With DFT-PBEsol, we obtain for Ir4PdPt3 in I4/mmm, No. 139 a volume of 14 Å³/atom.